Task: estimate the r2SCAN result for BaCaPd4 (F-43m).
Answer: plasma frequency ωp 2.52 eV, RMS Fermi velocity 4.08 ×10⁵ m/s and ρ0 × λ 36.3 ×10⁻¹⁶ Ω m²